MnSnS<sub>3</sub> [R3] | DFT (PBE) (remark: another spin order may be lower) | total spin moment per formula unit: 3.01 μB
MgV4O10 [P21/m] | r2SCAN meta-GGA | total spin moment per formula unit: 0.00 μB
KBi(IO<sub>3</sub>)<sub>4</sub> [Cc] | r²SCAN+rVV10 | total spin moment per formula unit: 0.00 μB
Ti4CrC4 [I4/m] | r2SCAN meta-GGA (remark: other calculations of this phase find no net moment) | total spin moment per formula unit: 2.63 μB
Pt8Ni [I4/mmm] | HSE06 hybrid DFT | total spin moment per formula unit: 4.16 μB
Pt2CoAl4 [P4/mmm] | HSE06 hybrid DFT (remark: another spin order may be lower) | total spin moment per formula unit: 1.59 μB
Ta<sub>2</sub>OsHg [P4/nmm] | r2SCAN meta-GGA | total spin moment per formula unit: 0.00 μB
YBe2Al2 [Imma] | r2SCAN meta-GGA | total spin moment per formula unit: 0.00 μB
ThCu4Ag [F-43m] | r2SCAN meta-GGA | total spin moment per formula unit: 0.00 μB
PdSe<sub>6</sub>Br<sub>2</sub> [P-1] | optB86b-vdW | total spin moment per formula unit: 0.00 μB
MgSeO3 [Pnma] | r²SCAN+rVV10 | total spin moment per formula unit: 0.00 μB
ZnSi<sub>7</sub>As<sub>2</sub> [I-4m2] | r²SCAN+rVV10 | total spin moment per formula unit: 0.00 μB
Ti<sub>5</sub>Zn<sub>4</sub>Al [P4/mmm] | r²SCAN+D3(BJ) | total spin moment per formula unit: 4.76 μB
Cu5Au6 [Immm] | r2SCAN meta-GGA | total spin moment per formula unit: 0.00 μB
MgSb<sub>3</sub>O<sub>6</sub> [R-3] | r²SCAN+rVV10 | total spin moment per formula unit: 0.00 μB
Fr<sub>2</sub>Si<sub>4</sub>O<sub>9</sub> [P6<sub>3</sub>/m] | HSEsol | total spin moment per formula unit: 0.00 μB
VW<sub>7</sub> [P4/mmm] | r2SCAN meta-GGA | total spin moment per formula unit: 0.00 μB
Na<sub>2</sub>GeSeS<sub>2</sub> [Cmc2<sub>1</sub>] | r2SCAN meta-GGA | total spin moment per formula unit: 0.00 μB
Cu<sub>6</sub>AlO<sub>8</sub> [Immm] | r2SCAN meta-GGA (remark: the magnetic order is undecided) | total spin moment per formula unit: 1.00 μB
RbCu2O2F [I41md] | r2SCAN meta-GGA | total spin moment per formula unit: 0.00 μB
ErFe2B2 [I4/mmm] | PBEsol+SOC (remark: other calculations of this phase find no net moment) | total spin moment per formula unit: 3.81 μB
H<sub>4</sub>CoO<sub>2</sub>Cl<sub>2</sub> [C2/m] | rSCAN (remark: other calculations of this phase find no net moment) | total spin moment per formula unit: 3.00 μB
CoRuO2(BO3) [Cc] | r²SCAN+U | total spin moment per formula unit: 0.00 μB
MnB<sub>2</sub>O<sub>4</sub> [C222] | r²SCAN+U | total spin moment per formula unit: 0.00 μB